1. FeNi3B2 (#42): DFT (r2SCAN) (remark: not the ground state) net magnetic moment 3.03 μB per formula unit
2. AgAsS2 (#15): r2SCAN+rVV10 net magnetic moment 0.00 μB per formula unit
3. PuSi (#221): GAM (remark: another spin order may be lower) net magnetic moment 5.55 μB per formula unit
4. UCu2P2 (P-3m1): AM05 (remark: other calculations of this phase find no net moment) net magnetic moment 2.00 μB per formula unit